First-principles data

Q: What does r²SCAN+rVV10 give for PbSe(100) [Fm$\bar{3}$m]/InGaSb$_{2}$(100) [P$\bar{4}$m2] [zincblende (110)]?
A: The work of separation per unit area is 0.514 J m-2 and the shortest nearest-neighbour distance across the interface is 2.78 Å.

Task: estimate the r²SCAN+rVV10 result for Sr$_{5}$Bi$_{3}$ [P6$_{3}$/mcm, No. 193].
Answer: pressure coefficient dω/dp of the highest optical phonon 5.8 cm-1/GPa, γ$_{i}$ of the highest-frequency mode 1.10, lowest mode gamma of vibrations at 50 cm-1 or higher 0.5 and volumetric elastic modulus 30 GPa

Q: What does r²SCAN+rVV10 give for CoSi$_{2}$(110) [Fm$\bar{3}$m]/HgCdTe$_{2}$(112) [P$\bar{4}$m2] [zincblende (110)]?
A: The shortest nearest-neighbour distance across the interface is 2.44 Å and the interface dipole Δ is 0.472 eV.

Q: What does r²SCAN+rVV10 give for DySI [Pmmn, No. 59] (T = 300 K)?
A: The median free path of the heat carriers is 10 nm, the thermal-conductivity-weighted median phonon group velocity is 1.5 km/s and the median relaxation time τ of the heat carriers is 8.0 ps.

Q: What does rev-vdW-DF2 give for MoW3Te8 [Imm2] (-1% biaxial strain in the (010) plane)?
A: The volume per atom is 25.1 Å^3/atom.

Task: estimate the HSE06 + SOC result for HgCd$_{2}$Se$_{3}$ [Cc, No. 9].
Answer: thermoelectric power of the undoped crystal at 600 K with density-of-states scattering -662 uV/K and thermoelectric power of the undoped crystal at 900 K with density-of-states scattering -432 uV/K

Q: What does HISS give for Ni$_{3}$CuAl$_{2}$ [P3m1, No. 156] (+2.4% biaxial strain parallel to (11$\bar{2}$0))?
A: The electronic density of states near the Fermi level (within about 0.2 eV) is 0.362 states/eV per atom, the strain energy is 11.20 meV/atom and the average of the two in-plane principal stresses (tension taken as positive) is 6.060 GPa.

Q: What does r²SCAN+rVV10 give for Cs2RbTlBi2 [Ibam]?
A: The energy above the convex hull is 18 meV/atom, the cohesive energy is 2.09 eV atom⁻¹, the ρ is 5.75 g cm⁻³ and the formation energy per atom including spin-orbit coupling is -0.470 eV atom⁻¹.

Task: estimate the r2SCAN result for SmPdAl [Pnma, No. 62].
Answer: K$_{0}$ 98 GPa

Q: What does r2SCAN give for MgCdScN [P2/m] (3 + 3 superlattice)?
A: The average distance from Mg to its 3 nearest neighbors is 2.115 Å and the average distance from Cd to its 3 nearest neighbors is 2.361 Å.

Task: estimate the G0W0+BSE result for Cs$_{2}$KZrOBr$_{5}$ [I4mm, No. 107].
Answer: binding energy of the lowest zero-momentum exciton 1.557 eV and refractive index at 589 nm including excitonic effects 1.689

Q: What does r²SCAN with HSE06 band edges give for the B vacancy in Sr$_{7}$Zr(BO$_{3}$)$_{6}$ [R$\bar{3}$, No. 148]?
A: The ZPL energy for hole capture by the -3 charge state is 3.04 eV, the relaxation energy E$_{rel}$ (hole capture, initial charge -3) is 1.13 eV, the mean energy of the phonons coupled to hole capture by a centre of charge -3 is 34 meV, the S (Huang–Rhys, lower bound) for h⁺ capture at q = -3 is 33.5, the ΔE$_{b}$ (classical, nonradiative hole capture, q = -3) is 0.80 eV and the peak emission energy E$_{em}$ for hole capture at charge -3 (if radiative) is 1.90 eV.

Task: estimate the r²SCAN+rVV10 with HSE06 band edges result for N on B's site in BN [P63/mmc] (remark: further charges may be stable; The perfect crystal gains by a distortion that a defect or a carrier set off in another calculation, so it is probably unstable at 0 K, and these numbers are for the undistorted form).
Answer: number of unpaired electrons (q = +1) 1 and number of unpaired electrons (q = 0) 0.00

Task: estimate the HSE06 result for CuAg$_{2}$SnTe$_{4}$ [I$\bar{4}$2m, No. 121].
Answer: electronic density of states near the Fermi level (within about 0.2 eV) 0.429 states/eV per atom

Q: What does r²SCAN+U give for Fr$_{3}$FeF$_{6}$ [Fm$\bar{3}$m, No. 225]?
A: The unsigned on-site spin magnetic moment (Fe, w/ SOC) is 4.09 Bohr magnetons.

Q: What does r2SCAN give for TiAgAl$_{2}$ [P4/mmm, No. 123]?
A: The titanium electric field gradient (V$_{zz}$) is -0.24 ×10²¹ V/m², the η$_{Q}$(Ti) is 0.00, the magnitude of C$_{Q}$(Ti) is 1.45 MHz, the highest nuclear quadrupole resonance frequency of titanium is 0.310 MHz, the silver electric field gradient (V$_{zz}$) is 7.88 ×10²¹ V/m² and the η$_{Q}$(Ag) is 0.00.